compound	space group	case	method	phonon thermal conductivity in the a direction inside one 100 nm grain [W/m-K]	lattice thermal conductivity κ_L of an individual 100 nm crystallite along the b axis [W/m-K]	intragrain lattice thermal conductivity along c for a grain size of 100 nm [W/m-K]
Bi2MnTe4	R-3m	at 300 K	r²SCAN+rVV10	1.4	1.4	0.43
NiTi2O5	C2/c	at a temperature of 600 K	r²SCAN+U	3.5	3.5	4.3
calcite-type ScBO3	R-3c	at 300 K	r2SCAN	13	13	11
MgCoGe2O6	P-1	at 300 K	r²SCAN+U	8.3	5.4	5.3
Mg3Al14O24	Cm	at a temperature of 600 K	r2SCAN	5.8	7.8	6.1
La2NI3	C2/m	at a temperature of 300 K	r²SCAN+rVV10	0.47	2.3	0.66
KBa4Sb3O	I4/mcm	at 600 K	r²SCAN+rVV10	0.53	0.53	0.61
Sr2CaIrO6	P21/c	at a temperature of 600 K	r2SCAN	1.4	1.3	1.5